Compound	Space group	Method	Result
K5Mn3F12	P4/m	r²SCAN+U	unit-cell volume (20 atoms) 310.2 Å³; volume per atom 15.51 Å³
Mo	-	AM05	conventional cell volume (2 atoms) 30.48 Å³
AsNbPTa	Imm2, orthorhombic	DFT-r2SCAN	unit cell volume (8 atoms) 133.3 Å³
SrAg4Ge2	Cmmm	DFT-r2SCAN	volume of the unit cell 285.2 Å³; number of atoms in the cell 14; volume per atom 20.37 Å³
Al4CuPd3Zr4	P2/m, monoclinic	SevenNet-l3i5 (machine-learned potential)	cell volume V 206.2 Å³; number of atoms in the cell 12
LiSi3Sr2	Fddd, orthorhombic	DFT-r2SCAN	unit-cell volume 2303 Å³; number of formula units Z 16
CuMo2N3	P-6m2, hexagonal	DFT-r2SCAN	cell volume 63.96 Å³; number of atoms in the cell 6
AgInSn	F-43m	SCAN	unit cell volume 308.1 Å³; number of atoms in the cell 12
C5Si2Ta2W	R3m, rhombohedral	DFT-r2SCAN	cell volume (hexagonal axes) 370.7 Å³; number of formula units Z 3
AlMo2N4W	Cm, monoclinic	DFT-PBE	unit-cell volume 200.3 Å³; number of atoms in the cell 16
SnSi3C2Ge2	P3m1	DFT (LDA)	unit cell volume 133.8 Å³; number of atoms in the cell 8
TaPt	P4/nmm	DFT (LDA)	volume of the unit cell (4 atoms) 64.39 Å³